Compound & Space group & Theory & Colour CIELAB (L*) & Colour CIELAB (a*) & Colour CIELAB (b*) & Colour CIELAB (C*) \\
\hline
Ag$_2$Au$_3$Zn$_2$ & C2/m & r2SCAN meta-GGA & 91 & 0.00 & 13 & 13 \\
Ti2NbAs2 & P4/mbm & r2SCAN meta-GGA & 76 & 2 & 5 & 5 \\
Al$_8$Au$_4$GaSr & P4mm & r2SCAN meta-GGA & 68 & 16 & -7 & 17 \\
AuPdScZr & F$\bar{4}$3m & r2SCAN meta-GGA & 70 & 11 & 18 & 21 \\
Ge$_2$RhZr$_2$ & C2/m & r2SCAN meta-GGA & 77 & 0.00 & 5 & 5 \\
Ag$_5$AlY$_6$ & Cmmm & r2SCAN meta-GGA & 73 & 1 & 9 & 9 \\
Ca3Y3Sn4 & Amm2 & r2SCAN meta-GGA & 75 & -3 & 3 & 4 \\
CaCd$_2$Pd & Pnma & r2SCAN meta-GGA & 83 & 2 & 13 & 13 \\
Au$_6$CuSn & C2/m & r2SCAN meta-GGA & 87 & 1 & 13 & 13 \\
Sc2Zn15Al2 & R-3m & r2SCAN meta-GGA & 83 & 1 & -5 & 5 \\
InZn$_{13}$ & Fm$\bar{3}$c & r2SCAN meta-GGA & 91 & 0.00 & -1 & 1 \\
S$_2$SiTeY$_4$ & P2/m & r2SCAN meta-GGA & 63 & 2 & 4 & 4 \\
Al$_4$BaPd & Pmma & r2SCAN meta-GGA & 78 & 1 & -4 & 5 \\
Pd$_3$SiZn$_2$ & Cmmm & r2SCAN meta-GGA & 79 & 8 & 24 & 26 \\
NbMo2 & Fmmm & r2SCAN meta-GGA & 82 & -1 & 1 & 2 \\
BaBiMgO$_6$Sr & F$\bar{4}$3m & r2SCAN meta-GGA & 32 & -4 & -12 & 13 \\